Simulation summary

Q: What does r2SCAN+D3(BJ) give for HfPbSe₃Te in P3m1 ((0001) plane strained biaxially by +0.8%)?
A: The computed band-gap energy is 0.00 eV.

Task: estimate the r2SCAN+rVV10 result for amorphous (BaO)₀.₂₈₇(Bi₂O₃)₀.₂₇₉(SiO₂)₀.₄₃₃ (remark: a learned potential made the glass; this method failed its lab check; its conductivities tend to be low).
Answer: Allen-Feldman thermal conductivity at 100 K 0.280 W/(m·K), Allen-Feldman thermal conductivity at 150 K 0.348 W/(m·K), Allen-Feldman thermal conductivity at 200 K 0.392 W/(m·K), Allen-Feldman thermal conductivity at 250 K 0.422 W/(m·K), Allen-Feldman thermal conductivity at 400 K 0.473 W/(m·K) and Allen-Feldman thermal conductivity at 500 K 0.491 W/(m·K)